Li2AgI3 (Cmc21); optB88-vdW; cell volume (Z = 4) 822.4 Å³